cubic LaCuO3 | DFT (LDA) | cell volume 55.06 Å³ | number of formula units Z 1 | volume per atom 11.01 Å³
ZnO (zinc oxide) | revPBE+D3(BJ) | unit cell volume (Z = 2) 48.74 Å³
hexagonal scandium vanadium boride (ScV2B6) in P63/mmc, no. 194 | PET-OMat-S (machine-learned potential) | volume of the conventional unit cell (Z = 2) 152.7 Å³ | volume per atom 8.481 Å³
rhombohedral lutetium yttrium oxide (LuYO3) in R-3, no. 148 | DFT (r2SCAN) | unit-cell volume (hexagonal axes) 424.2 Å³ | number of atoms in the cell 30
tetragonal palladium indium phosphide (Pd5InP) in P4/mmm, no. 123 | DFT-PBEsol | volume of the conventional unit cell 106.3 Å³ | number of atoms in the cell 7 | volume per atom 15.18 Å³
trigonal rhenium hydride (Re2H) in P-3m1, no. 164 | DFT (r2SCAN) | cell volume 31.05 Å³ | number of atoms in the cell 3 | volume per atom 10.35 Å³
tetragonal Sr4In2Au6Sn7Ge in I-42m, no. 121 | optPBE-vdW | unit cell volume 1061 Å³ | number of formula units Z 2
tetragonal intermetallic Tb5Co2Al in I4/mcm, no. 140 | DFT-PBE | volume of the unit cell 758.7 Å³ | number of formula units Z 4